Computed values

| crystal | space group | method | result |
|---|---|---|---|
| Na3V3O8 | P-3m1 | r2SCAN | cell volume V 175.0 Å³; number of formula units Z 1 |
| Pd10SeS7 | P1 | PBEsol | cell volume V 297.7 Å³; number of formula units Z 1 |
| MgO | P4/mmm | rev-vdW-DF2 | cell volume V (Z = 1) 32.11 Å³ |
| Mg2Nb2O7 | C2/m | r2SCAN | cell volume V (22 atoms) 296.8 Å³ |
| AlMoF6 | Fm-3m | r²SCAN+U | cell volume V (32 atoms) 459.2 Å³ |
| magnesium boron nitride (Mg3BN3) | P63/mmc | r²SCAN+rVV10 | cell volume V 171.6 Å³; number of formula units Z 2; volume per atom 12.26 Å³ |
| Cs2Na2SiO4 | P-1 | MACE-MPA-0 (machine-learned potential) | cell volume V 348.6 Å³; number of atoms in the cell 18 |
| LuScP2 | R-3m | r2SCAN | cell volume V (hexagonal axes, Z = 3) 239.8 Å³ |